First-principles data

compound	space group	functional	remark	result
niobium titanium tungsten sulfide Nb₂TiWS₈	Cm	DFT (PBEsol)	-	volume of the unit cell 501.5 Å³; number of atoms in the cell 24
gallium chromium selenide GaCr₃Se₆	P3m1	r2SCAN meta-GGA	-	cell volume V (40 atoms) 871.2 Å³; volume per atom 21.78 Å³
hafnium mercury boride HfHgB	P-3m1	r2SCAN meta-GGA	-	unit cell volume 93.84 Å³; number of atoms in the cell 6
Ga3InSb4	Cm	DFT (PBE)	-	unit cell volume 505.2 Å³; number of atoms in the cell 16
lithium hexafluoroniobate	C2/m	r2SCAN meta-GGA	-	unit cell volume (16 atoms) 225.0 Å³
yttrium indium nitride YIn₃N₄	Pm-3m	DFT (PBEsol)	-	cell volume V 104.3 Å³; number of atoms in the cell 8
Mn-Fe-Co compound MnFe₂Co₂	Imm2	DFT (PBEsol)	doubtful	unit cell volume (10 atoms) 102.4 Å³
Ba₂Ir₂S₃O	Pm	r2SCAN meta-GGA	-	unit cell volume 187.0 Å³; number of formula units Z 1; volume per atom 23.38 Å³
NaCl-type zinc(II) sulfide	-	SevenNet-l3i5 (machine-learned potential)	-	unit cell volume (8 atoms) 134.1 Å³; volume per atom 16.76 Å³
Pt-Hf-Ga compound Pt₂HfGa	P6₃/mmc	r2SCAN meta-GGA	-	conventional cell volume 136.0 Å³; number of formula units Z 2
Cr-Co-Rh compound Cr₂CoRh	Pmmm	r2SCAN meta-GGA	-	unit cell volume (4 atoms) 51.72 Å³; volume per atom 12.93 Å³
SrAg3AuSb2	R3m	MACE-MPA-0 (machine-learned potential)	-	cell volume (hexagonal axes) 501.2 Å³; number of atoms in the cell 21
δ′-dititanium nitride	I4₁/amd	PET-OMAD-S (machine-learned potential)	-	conventional cell volume (12 atoms) 147.9 Å³; volume per atom 12.33 Å³
Mg₂Zn₂SnWO₈	C2/m	r²SCAN+rVV10	-	unit cell volume (28 atoms) 317.7 Å³
Ga3AlPBi3	Pmm2	r2SCAN meta-GGA	-	unit cell volume (Z = 1) 229.1 Å³
perovskite LaErO₃	-	DFT (PBE)	-	cell volume V (20 atoms) 303.8 Å³
MnO	P42/mmc	SevenNet-0 (machine-learned potential)	not the ground state	volume of the conventional unit cell (4 atoms) 54.17 Å³; volume per atom 13.54 Å³
Bi2Fe4O9	Pbam	DFT-LDA	-	cell volume V 354.6 Å³; number of formula units Z 2
CoMnCrO4	P4122	r²SCAN+U	-	conventional cell volume 288.1 Å³; number of atoms in the cell 28
strontium palladium phosphide SrPd₂P₂	P4/mmm	r2SCAN meta-GGA	-	cell volume (Z = 1) 89.34 Å³; volume per atom 17.87 Å³
Li₁₄MnO₈H	Cm	r2SCAN meta-GGA	-	cell volume 898.6 Å³; number of atoms in the cell 96
BaPt₂B₂C	I4/mmm	r2SCAN meta-GGA	-	volume of the unit cell (12 atoms) 170.9 Å³
Cu₃SF	Amm2	r²SCAN+rVV10	-	unit-cell volume (Z = 2) 163.1 Å³
Hf2ZrMoC4	C2/m	DFT (PBE)	-	unit cell volume (Z = 2) 192.3 Å³; volume per atom 12.02 Å³